Simulation summary

Formula & Space group & Functional & Formation energy per atom [eV/atom] \\
\hline
alpha-Ga4GeO8 & - & r2SCAN meta-GGA & -2.00 \\
Ti3N2S2 & P-3m1 & r2SCAN meta-GGA & -1.58 \\